Calculations on CdGeBr4 (No. 12) with LDA yield a me* of 0.43 mₑ.
Calculations on Na3TaSe2S2 (No. 42) with r2SCAN+rVV10 yield a me* of 1.70 mₑ.